{"formula": "Na₂Mg₂PAs", "sg": "P4mm", "xc": "PBEsol", "lowest q = 0 optical phonon frequency ν_opt (minus sign if imaginary) [cm⁻¹]": 81.95}
{"formula": "AuAl", "sg": "P6̄m2", "xc": "PBEsol", "lowest q = 0 optical phonon frequency ν_opt (minus sign if imaginary) [cm⁻¹]": 189.9}
{"formula": "Ba₂SrCa", "sg": "F4̄3m", "xc": "HSE06", "lowest q = 0 optical phonon frequency ν_opt (minus sign if imaginary) [cm⁻¹]": 67.45}
{"formula": "PtS", "sg": "P4₂/mmc", "xc": "PBEsol", "lowest q = 0 optical phonon frequency ν_opt (minus sign if imaginary) [cm⁻¹]": 107.6}
{"formula": "Mg₂CdZn₂S₅", "sg": "I4̄m2", "xc": "PBEsol", "lowest q = 0 optical phonon frequency ν_opt (minus sign if imaginary) [cm⁻¹]": 52.36, "mean electronic dielectric constant ε∞": 5.273, "mean phonon thermal conductivity κph at a temperature of 300 K [W/m·K]": 9.798, "κL perpendicular to c at room temperature [W/m·K]": 11.59, "mean κ_lat of the monoisotopic crystal at room temperature [W/m·K]": 10.22, "directionally averaged long-wavelength refractive index": 2.296}
{"formula": "FePtSi", "sg": "P6₃/mmc", "xc": "PBEsol", "lowest q = 0 optical phonon frequency ν_opt (minus sign if imaginary) [cm⁻¹]": 77.00}
{"formula": "greenockite (CdS)", "xc": "LDA", "lowest q = 0 optical phonon frequency ν_opt (minus sign if imaginary) [cm⁻¹]": 41.27}
{"formula": "Hf₂Ta₃Pt", "sg": "R3̄m", "xc": "rev-vdW-DF2", "lowest q = 0 optical phonon frequency ν_opt (minus sign if imaginary) [cm⁻¹]": 78.08}
{"formula": "Mg2Cd4S3Se3", "sg": "Cm", "case": "on the lattice of Mg2Pb4S3Se3", "xc": "MACE-MPA-0 (machine-learned potential)", "lowest q = 0 optical phonon frequency ν_opt (minus sign if imaginary) [cm⁻¹]": -39.58}
{"formula": "WMo2S4Te2", "sg": "Cm", "xc": "r²SCAN+D3(BJ)", "lowest q = 0 optical phonon frequency ν_opt (minus sign if imaginary) [cm⁻¹]": 90.60, "mean electronic dielectric constant ε∞": 13.04, "directionally averaged long-wavelength refractive index": 3.612}
{"formula": "MgHg₂Zn₂S₅", "sg": "I4̄m2", "xc": "HSE06", "lowest q = 0 optical phonon frequency ν_opt (minus sign if imaginary) [cm⁻¹]": 24.19}
{"formula": "CoSn", "sg": "P6₃/mmc", "xc": "rVV10", "lowest q = 0 optical phonon frequency ν_opt (minus sign if imaginary) [cm⁻¹]": 136.3}
{"formula": "Mg2Cd3HgTe6", "sg": "P3m1", "xc": "r2SCAN", "lowest q = 0 optical phonon frequency ν_opt (minus sign if imaginary) [cm⁻¹]": 16.62, "mean phonon thermal conductivity κph at a temperature of 300 K [W/m·K]": 2.301, "mean κ_lat of the monoisotopic crystal at room temperature [W/m·K]": 2.339}
{"formula": "Li2CaAg2P2", "sg": "R-3m", "xc": "PET-OMAD-S (machine-learned potential)", "lowest q = 0 optical phonon frequency ν_opt (minus sign if imaginary) [cm⁻¹]": 64.72}
{"formula": "Ni₂In₂Sb", "sg": "P3̄m1", "case": "on the lattice of Au2In2Sb", "xc": "HSE06", "lowest q = 0 optical phonon frequency ν_opt (minus sign if imaginary) [cm⁻¹]": 15.83}
{"formula": "Sr₄SeTe₃", "sg": "Cmmm", "xc": "PET-OMat-S (machine-learned potential)", "lowest q = 0 optical phonon frequency ν_opt (minus sign if imaginary) [cm⁻¹]": 49.75}